{"compound": "pyroxene-type BiGaO₃", "system": "temperature: 300", "method": "DFT-HSE06", "component of the lattice thermal conductivity tensor along c at 300 K (DFT-HSE06, BTE) [W/m-K]": 1.68}
{"compound": "Be₂GeSiN₄", "space_group": "Pc, No. 7", "system": "temperature: 300", "method": "DFT-HSE06", "component of the lattice thermal conductivity tensor along c at 300 K (DFT-HSE06, BTE) [W/m-K]": 79.50}
{"compound": "Mg₃SeS₂", "space_group": "P-3m1, No. 164", "system": "temperature: 300", "method": "DFT-HSE06", "component of the lattice thermal conductivity tensor along c at 300 K (DFT-HSE06, BTE) [W/m-K]": 4.69}
{"compound": "SrIn₂O₄ (strontium indate)", "space_group": "Pnma, No. 62", "system": "temperature: 300", "method": "DFT-HSE06", "component of the lattice thermal conductivity tensor along c at 300 K (DFT-HSE06, BTE) [W/m-K]": 4.58}
{"compound": "scandium gallium oxide ScGaO₃", "space_group": "P6₃cm, No. 185", "system": "temperature: 300", "method": "DFT-HSE06", "component of the lattice thermal conductivity tensor along c at 300 K (DFT-HSE06, BTE) [W/m-K]": 12.12}
{"compound": "antiperovskite lithium oxybromide", "system": "temperature: 300", "method": "DFT-HSE06", "component of the lattice thermal conductivity tensor along c at 300 K (DFT-HSE06, BTE) [W/m-K]": 5.17}
{"compound": "TlPd2Se3", "space_group": "P-3m1", "system": "temperature: 300", "method": "DFT-HSE06", "component of the lattice thermal conductivity tensor along c at 300 K (DFT-HSE06, BTE) [W/m-K]": 0.21}
{"compound": "ZnAlAsSe", "space_group": "P3m1, No. 156", "system": "temperature: 300, grain: 20", "method": "DFT-HSE06", "component of the lattice thermal conductivity tensor along c at 300 K (DFT-HSE06, BTE) [W/m-K]": 16.93}